ZnSnP14 (space group Pnma), As on P's site, site 8d at 0.14 0.05 0.12, in the growth that favours it most by r2SCAN with HSE06 band edges -> formation energy with Fermi level at valence band top (charge 0) 0.10 eV
La4O7Se3Si2 (space group I41/amd), vanadium replacing La, Wyck. 16h, x/a = 0, y/b = 0.01, z/c = 0.33, allowed chemical potentials that minimize the defect's E_f by r2SCAN with HSE06 band edges -> formation energy with Fermi level at valence band top (charge 0) 1.88 eV, formation energy with Fermi level at valence band top (charge -1) 2.93 eV, formation energy with Fermi level at valence band top (charge -2) 6.01 eV
DyPSSe3 (space group P-1), S self-interstitial, under the most favorable growth conditions for the defect by r2SCAN+rVV10 with HSE06 band edges -> formation energy with Fermi level at valence band top (charge +2) 0.47 eV, formation energy with Fermi level at valence band top (charge 0) 0.87 eV, formation energy with Fermi level at valence band top (charge -2) 5.99 eV
Ba5SnTe6 (space group C2/m), K on Ba's site, site 2a at 0 0 0, in the growth that favours it most by r2SCAN+rVV10 with HSE06 band edges (remark: further charges may be stable) -> formation energy with Fermi level at valence band top (charge -1) 0.99 eV
ordered In0.25Ga0.75N (space group Cm), Si replacing Ga, Wyckoff 2a, (x, y, z) = (0.5, 0, 0.5), μ_i fixed by the compound's decomposition products by r2SCAN with HSE06 band edges (remark: further charges may be stable) -> formation energy with Fermi level at valence band top (charge +1) -1.56 eV, formation energy with Fermi level at valence band top (charge 0) 0.60 eV
AgInS4Zn2 (space group I-42m), N replacing S, under the most favorable growth conditions for the defect by r2SCAN with HSE06 band edges -> formation energy with Fermi level at valence band top (charge +2) 4.32 eV, formation energy with Fermi level at valence band top (charge +1) 4.52 eV, formation energy with Fermi level at valence band top (charge 0) 3.67 eV, formation energy with Fermi level at valence band top (charge -1) 4.31 eV
Ba6Nb4O18Sn (space group R-3m), N replacing O, Wyck. 18h, x/a = 0.16, y/b = 0.84, z/c = 0.69, allowed chemical potentials that minimize the defect's E_f by r2SCAN with HSE06 band edges -> formation energy with Fermi level at valence band top (charge 0) 2.93 eV, formation energy with Fermi level at valence band top (charge -1) 4.60 eV
O4Se3Sr4 (space group Pm), N replacing O, 2c site at fractional coordinates (0.18, 0.14, 0.36), growth optimized for forming this defect by r2SCAN with HSE06 band edges (remark: further charges may be stable) -> formation energy with Fermi level at valence band top (charge 0) 3.22 eV, formation energy with Fermi level at valence band top (charge -1) 4.02 eV
KS2Tb (space group R-3m), S self-interstitial, under the most favorable growth conditions for the defect by r2SCAN+rVV10 with HSE06 band edges (remark: further charges may be stable) -> formation energy with Fermi level at valence band top (charge +3) 1.07 eV, formation energy with Fermi level at valence band top (charge +2) 0.59 eV, formation energy with Fermi level at valence band top (charge +1) 1.01 eV, formation energy with Fermi level at valence band top (charge 0) 1.48 eV, formation energy with Fermi level at valence band top (charge -2) 7.48 eV
hexagonal Rb3Sb, Te replacing Sb, under the most favorable growth conditions for the defect by r2SCAN+rVV10 with HSE06 band edges -> formation energy with Fermi level at valence band top (charge +1) -0.50 eV, formation energy with Fermi level at valence band top (charge 0) 0.13 eV
Ga2O9Y4 (space group P21/c), Y vacancy, 4e position (0.41, 0.63, 0.06), grown under conditions most conducive to this defect by r2SCAN with HSE06 band edges (remark: further charges may be stable) -> formation energy with Fermi level at valence band top (charge +3) 3.53 eV, formation energy with Fermi level at valence band top (charge +2) 4.04 eV, formation energy with Fermi level at valence band top (charge +1) 4.80 eV, formation energy with Fermi level at valence band top (charge 0) 6.14 eV, formation energy with Fermi level at valence band top (charge -1) 7.57 eV, formation energy with Fermi level at valence band top (charge -2) 8.55 eV
orthorhombic BaF2 (space group Pnma), F vacancy, 4c site at fractional coordinates (0.47, 0.25, 0.83), growth optimized for forming this defect by r2SCAN with HSE06 band edges -> formation energy with Fermi level at valence band top (charge +1) -6.33 eV, formation energy with Fermi level at valence band top (charge 0) 0.42 eV, formation energy with Fermi level at valence band top (charge -1) 8.56 eV